Simulation summary

MgCdCo4O6 (P3m1) was studied in DFT-PBE, where its unit cell volume equals 151.8 Å³ and its number of formula units Z equals 1.